Calculated properties

Compound  Symmetry  System  measured  Functional  Remark  Result
CaMn2O3  Cmmm  on the lattice of CaCu2O3  -  HSE06  -  electronic density of states near the Fermi level (within about 0.2 eV) 0.175 states/eV per atom; DOS spin polarization near EF 11.05 %; highest spin moment of any atom 3.451 Bohr magnetons
ZnAl4As4Se  R3m  -  -  r2SCAN  signs depend on the cell's orientation  electro-optical coefficient r33 -1.31 pm/V; electro-optical coefficient r22 1.04 pm/V; electro-optical coefficient r51 0.88 pm/V; electro-optical coefficient r13 0.88 pm/V
Ca2AgN  Cmcm  -  -  r2SCAN  -  bulk modulus K 55 GPa
CeCuSbH  P3m1  -  -  r2SCAN  -  DOS effective mass md* of the conduction band 8.3 m_e; effective density of states in the conduction band at room temperature 6e+20 cm^-3; gap to the next-higher conduction band in the same spin channel 0.01 eV; mh* 2.0 m_e; hole density-of-states effective mass 3.3 m_e; effective DOS Nv (T = 300 K) 1.5e+20 cm^-3
LiMgAlH6  P321  -  -  r2SCAN  -  frequency of the strongest Raman-active phonon 1121 1/cm; percentage share of the strongest Raman line in the spectrum's area 24; Raman scattering efficiency S of the strongest mode 150 ×10⁻⁹ per cm per sr; Raman efficiency summed over all modes 650 ×10⁻⁹ per cm per sr; isotropic average of the electronic dielectric tensor 3.75
Y3BiS6  P21/m  -  -  HSE06  -  ε∞ 7.09; optical refractive index 2.66; birefringence magnitude 0.158; optical reflectivity at photon energies below Eg 0.206; electronic part of the polarisability (αel) 38.4 Å³ per formula unit
V4O7  P-1  -  band gap = 0.15 eV  r2SCANh  -  calculated minimum direct energy gap 1.07 eV; density 4.75 g cm⁻³; energy above the convex hull of competing phases -2 meV/atom
CaPt2Sn4  Pnma  -  -  r2SCAN  -  resistivity–mean free path product along the worst axis 30.4 ×10⁻¹⁶ Ω m²
VRhPd  I4mm  -  -  r2SCAN  -  magnetization M 0.00 μ_B/atom
BaLaZn4  Imm2  -  -  r2SCAN  -  principal component of the electric field gradient at the barium site -5.25 ×10²¹ V/m²; EFG asymmetry parameter η at the Ba site 0.03; Ba NQCC (absolute value) 30.0 MHz; position of the highest-frequency peak in the barium NQR spectrum 15.0 MHz; principal component of the electric field gradient at the lanthanum site -6.60 ×10²¹ V/m²; EFG asymmetry parameter η at the La site 0.79
inverse perovskite Ti3InN  -  (100) surface plane, outermost layer Ti2N, subsurface TiIn  -  r2SCAN  -  WF 3.58 eV
BaAsS3  P21/c  -  -  r2SCAN+rVV10  -  ratio of bulk to shear moduli (K/G) 2.23; longitudinal speed of sound 3.48 km/s; transverse acoustic velocity 1.84 km/s; mean sound velocity vm 2.06 km/s; Debye temperature θD 204 K; minimum lattice thermal conductivity 0.44 W m⁻¹ K⁻¹
AuSc6S4  Cmcm  -  -  r2SCAN  -  Au-5d N(EF) per eV per Au atom 0.10; Sc-3d N(EF) per eV per Sc atom 0.85; S-3p N(EF) per eV per S atom 0.065
MgCuAl  Imma  at 20 GPa  -  HSE06  -  lowest zone-centre optic mode frequency (negative when imaginary) 123.9 1/cm
cubic perovskite SrFeO3  Pm-3m  -  -  r2SCAN, with independent particles  -  imaginary part of the film's refractive index at 365 nm 1.77; n_film(365 nm) 1.04
Sr2GaO3H  I4mm  -  -  PBEsol  -  lowest zone-centre optic mode frequency (negative when imaginary) 112.1 1/cm; average ε∞ 4.184; static refractive index n(0) averaged over directions 2.046; birefringence (ne − no) 0.002